NbTi3CN3 (space group Amm2, orthorhombic) by PET-OMat-S (machine-learned potential) → unit cell volume (Z = 2) 162.2 Å³
Co2Si3 (space group P-3m1, trigonal) by HSEsol → unit cell volume (5 atoms) 55.93 Å³, volume per atom 11.19 Å³
WMoNb4C2N4 (space group Cm, monoclinic) by HSE06 → unit cell volume 253.9 Å³, number of atoms in the cell 24
SrZn2P2 (space group I4/mmm) by HSE06 → unit cell volume (10 atoms) 202.3 Å³
Zr2As2Te (space group Immm, orthorhombic) by PBEsol → unit cell volume (10 atoms) 249.5 Å³, volume per atom 24.95 Å³
CuCo3MoTa (space group R3m, rhombohedral) by r²SCAN → unit cell volume (hexagonal axes, Z = 3) 230.8 Å³
aluminium molybdate (Al2Mo3O12) (space group R-3, rhombohedral) by r²SCAN → unit cell volume (hexagonal axes) 1611 Å³, number of formula units Z 6
Ga4Co4Tm3 (space group Immm, orthorhombic) by PBE → unit cell volume 364.8 Å³, number of formula units Z 2
PdNb3O8 (space group Cm, monoclinic) by r2SCAN+rVV10 → unit cell volume 358.7 Å³, number of atoms in the cell 24
Fe2Cu2Ba4O9 (space group C2, monoclinic) by r²SCAN → unit cell volume (Z = 2) 551.8 Å³
Ga3CuYb (space group C2/m, monoclinic) by r²SCAN → unit cell volume (Z = 4) 355.6 Å³
Hf2ON2 (space group P-3c1, trigonal) by HSE06 → unit cell volume 376.8 Å³, number of atoms in the cell 30
TlCuO2 (space group R-3m, rhombohedral) by PET-MAD-S 1.6 (machine-learned potential) → unit cell volume (hexagonal axes, Z = 3) 146.6 Å³
Cd8Te3Se4S (space group Cm, monoclinic) by SevenNet-l3i5 (machine-learned potential) → unit cell volume 1015 Å³, number of formula units Z 2, volume per atom 31.72 Å³
VBiSrO5 (space group P-1, triclinic) by r²SCAN → unit cell volume (16 atoms) 253.6 Å³
PtTaSe4 (space group P2/m, monoclinic) by r2SCAN+rVV10 → unit cell volume (6 atoms) 137.5 Å³, volume per atom 22.91 Å³